SnS$_{2}$ (R$\bar{3}$m) / r²SCAN+D3(BJ) / unit cell volume (hexagonal axes, Z = 9): 620.0 Å³
CuAl6 (R-3) / TM / unit cell volume (hexagonal axes): 316.2 Å³ / number of atoms in the cell: 21 / volume per atom: 15.06 Å³
RuW$_{3}$Ni$_{2}$Ag$_{2}$Al$_{8}$ (Fmmm) / HSE06 / volume of the unit cell: 919.7 Å³ / number of formula units Z: 4
Nb$_{2}$FePt$_{3}$ (R$\bar{3}$m) / MACE-MPA-0 (machine-learned potential) (remark: not the ground state) / cell volume (hexagonal axes, Z = 3): 288.0 Å³
Sc$_{4}$BiSb$_{2}$Se (P2/m) / r²SCAN / unit cell volume: 197.1 Å³ / number of formula units Z: 1
AgAlTe$_{2}$ (Pmn2$_{1}$) / PBEsol / unit cell volume: 241.1 Å³ / number of atoms in the cell: 8 / volume per atom: 30.14 Å³
La$_{2}$Rh$_{2}$In (P4/mbm) / PBEsol / unit cell volume: 225.2 Å³ / number of formula units Z: 2
Hf2Pb (I4/mcm) / LDA / unit cell volume (Z = 4): 263.6 Å³
K$_{2}$Nb$_{3}$VO$_{11}$ (P1) / r²SCAN / conventional cell volume (17 atoms): 207.6 Å³
TaNb$_{2}$C$_{3}$ (R32) / PBEsol / cell volume V (hexagonal axes): 204.0 Å³ / number of atoms in the cell: 18
Ba$_{4}$CaInAl$_{5}$ (P$\bar{6}$m2) / r²SCAN / unit cell volume: 344.9 Å³ / number of formula units Z: 1 / volume per atom: 31.35 Å³
B2 TiRu (Pm-3m) / vdW-DF3-opt2 / cell volume: 28.65 Å³ / number of atoms in the cell: 2
Ra$_{2}$ZnSO$_{6}$ (Fm$\bar{3}$m) / LDA / cell volume (Z = 4): 485.3 Å³
RbIn(SeO$_{4}$)$_{2}$ (R$\bar{3}$) / r²SCAN / unit cell volume (hexagonal axes, 36 atoms): 576.7 Å³ / volume per atom: 16.02 Å³
Ge$_{5}$Te$_{6}$ (C2/m) / r²SCAN / cell volume V: 605.9 Å³ / number of formula units Z: 2
rock-salt LaS / vdW-DF3-opt1 / cell volume V: 197.8 Å³ / number of atoms in the cell: 8